DFT results

With r2SCAN+U, we obtain for CoPuF6 in R-3 an electrons per atom (filled shells, F 2p) of 5.5 and a band centre from the valence band top (filled shells, F 2p) of -3.88 eV.
With r2SCAN+rVV10, we obtain for CoPt (001) grown on AlInP₂ (100) [zincblende (110)], coincidence cell 2 (remark: this method failed a lab check: work of separation) a work of separation of 2.61 J/m².
Calculations on Sc6RuRh in I4/mmm with DFT (r2SCAN) yield a permittivity at 633 nm (ε1) of 2.3 and a permittivity at 633 nm (ε2) of 13.
Calculations on strontium zinc gallium silicide (SrZn₂GaSi) in I4mm with DFT-PBEsol (remark: without LO-TO splitting) yield a top optical phonon of 319 cm-1.